When intermetallic Sc4CuAuAg6 in No. 107 is calculated with r2SCAN, the unit-cell volume is 434.3 Å³ and the number of atoms in the cell is 24.
We ran B1WC on MgAlGaO4 in Imma and found that its unit-cell volume (28 atoms) is 274.2 Å³.
When intermetallic Ca4Cu3Zn in No. 25 is calculated with AM05, the unit-cell volume (8 atoms) is 186.5 Å³.
When HfZrGeSi3N8 in No. 6 is calculated with PET-MAD-S 1.6 (machine-learned potential), the unit-cell volume is 173.9 Å³ and the number of atoms in the cell is 14.